Computed values

compound, space group, system, lab value, functional, remark, result
AgMgSeI, Pca21, -, -, r²SCAN+rVV10, -, mass density 4.69 g/cm³; energy relative to the most stable decomposition products 44 meV/atom; atomization energy per atom 3.10 eV/atom
Mg2NiIr5B2, P4/mbm, -, -, r2SCAN, -, mass density 14.3 g/cm³
Co16Pt13, I-43m, -, -, r2SCAN, -, mass density 15.13 g/cm³; energy relative to the most stable decomposition products 81 meV/atom; atomization energy per atom 5.21 eV/atom; D(EF) 0.80 per eV per atom
ordered LaPd2Sb0.5P1.5, P-4m2, -, -, r2SCAN, -, mass density 7.92 g/cm³
ScWN3, R3c, -, -, r2SCAN, -, mass density 7.78 g/cm³; atomization energy per atom 6.38 eV/atom
SnB4S7, Pmn21, -, -, r2SCAN, -, mass density 3.28 g/cm³; energy relative to the most stable decomposition products 16 meV/atom; atomization energy per atom 4.54 eV/atom
In2Nb4O11, R-3c, -, -, r2SCAN, -, mass density 6.01 g/cm³; energy relative to the most stable decomposition products 51 meV/atom
amorphous Si55Y40B5 oxide, -, -, -, r²SCAN+rVV10, a learned potential made the glass, ρ 3.54 g/cm³
amorphous SiBiHfOx (Si:Bi:Hf = 60:25:15), -, -, -, r²SCAN+rVV10, a learned potential made the glass, ρ 4.907 g/cm³; Young's modulus of elasticity 62.924 GPa; cation coordination number (mean) 4.483; mean bond length 1.883 Å; formation energy E_f -2.724 eV/atom
Sr2AlZrS5, Cmc21, -, -, r2SCAN, -, mass density 3.66 g/cm³
CaV4O9, P4/n, -, -, r²SCAN+U, -, mass density 3.73 g/cm³; energy relative to the most stable decomposition products 6 meV/atom
Sr3CaTa2O9, P21/c, -, -, r2SCAN, -, mass density 6.52 g/cm³; energy relative to the most stable decomposition products -41 meV/atom; atomization energy per atom 6.60 eV/atom
amorphous Sb40Ge24Se36, -, -, -, r²SCAN+rVV10, a learned potential made the glass, ρ 5.31 g/cm³
amorphous SiMgOx (Si:Mg = 61:39), -, -, -, a learned potential, -, ρ 2.510 g/cm³; number density 75.345 atoms/nm³; mean coordination number (CN) of cations 4.274
n = 2 Ruddlesden–Popper Sr3Ti2O7, -, -, -, r2SCAN, -, mass density 5.05 g/cm³; energy relative to the most stable decomposition products -2 meV/atom; atomization energy per atom 6.28 eV/atom
RbKCa2P2, P4mm, -, -, r2SCAN, -, mass density 2.290 g/cm³; mean distance to the closest neighbouring atom 3.034 Å; cell length a 5.039 Å; lattice parameter c 7.617 Å; average of the 4 shortest interatomic distances from the P site 2.885 Å
ordered K0.5Na2.5Si2B6, P3m1, -, -, r²SCAN+rVV10, -, mass density 2.12 g/cm³; energy relative to the most stable decomposition products 37 meV/atom; atomization energy per atom 4.70 eV/atom
KSrBe2(BO3)2F, P63/m, -, -, r2SCAN, -, mass density 3.14 g/cm³; energy relative to the most stable decomposition products 4 meV/atom; atomization energy per atom 6.07 eV/atom
Bi16Te23, C2/m, -, -, r²SCAN+rVV10, -, mass density 6.13 g/cm³; energy relative to the most stable decomposition products 73 meV/atom; atomization energy per atom 2.71 eV/atom; D(EF) 0.22 per eV per atom
Ti2SnO6, P42/mnm, -, -, r2SCAN, -, mass density 5.22 g/cm³; energy relative to the most stable decomposition products 39 meV/atom; atomization energy per atom 6.10 eV/atom
ordered SrCuAl0.5Ga0.5N, P21/m, 2 + 2 superlattice, -, r2SCAN, -, mass density 5.162 g/cm³; mean distance to the closest neighbouring atom 2.183 Å; cell length a 7.541 Å; b-axis length 3.770 Å; lattice parameter c 9.664 Å; conventional unit cell angle β 90.07 deg
Fe2Ga3N5, I-4m2, -, -, PBEsol, -, mass density 6.20 g/cm³; energy relative to the most stable decomposition products 132 meV/atom; D(EF) 0.42 per eV per atom
amorphous AlSiMgOx (Al:Si:Mg = 57:23:20), -, -, -, r²SCAN+rVV10, a learned potential made the glass, ρ 2.898 g/cm³; Young's modulus of elasticity 120.129 GPa; cation coordination number (mean) 4.494; mean bond length 1.819 Å; formation energy E_f -3.107 eV/atom
B20 NiSi, P213, -, "NiSi (orthorhombic, Pnma): density 5.97 g/cm³ (calculated from X-ray lattice constants)", r2SCAN, -, mass density 6.48 g/cm³; energy relative to the most stable decomposition products 108 meV/atom; atomization energy per atom 5.03 eV/atom; D(EF) 0.30 per eV per atom